orthorhombic indium molybdate, hydrogen in an interstitial position (H_i) by r2SCAN -> Eb of one added H atom -0.77 eV, volume change on inserting one H atom -41.0 Å^3, change in total magnetic moment of the cell on adding one H atom 1 μ_B